Calculated properties

According to r2SCAN, Ga$_{4}$SrO$_{7}$ [Pmn2$_{1}$, no. 31] has a refractive index for light polarized along the a axis of 1.778, a n$_{b}$ of 1.773 and a refractive index for light polarized along the c axis of 1.782.
According to r2SCAN, β-sodium gallate has a refractive index for light polarized along the a axis of 1.713, a n$_{b}$ of 1.691 and a refractive index for light polarized along the c axis of 1.703.
Measurements on ZnSiN2 (Pna21) find a refractive index of 2.179 (film, at 676.4 nm, in the basal plane, TE min guided mode, assumed to be n_x) and a refractive index of 2.205 (film, at 676.4 nm, along c, TE max guided mode, assumed to be n_z). At the r2SCAN level, orthorhombic zinc silicon nitride shows a refractive index for light polarized along the a axis of 2.167, a n$_{b}$ of 2.196 and a refractive index for light polarized along the c axis of 2.207.
According to r2SCAN, CaH$_{4}$C$_{4}$O$_{6}$ (calcium tartrate) [C222$_{1}$, no. 20] has a refractive index for light polarized along the a axis of 1.708, a n$_{b}$ of 1.678 and a refractive index for light polarized along the c axis of 1.549.
According to r2SCAN and r2SCAN+rVV10, NH4AgWS4 [I-4] has a refractive index n$_{⊥}$ for polarisation normal to c of 2.153 and a refractive index for light polarized along the c axis of 2.414.
According to r2SCAN, InS [R3m] has a refractive index n$_{⊥}$ for polarisation normal to c of 2.541 and a refractive index for light polarized along the c axis of 2.417.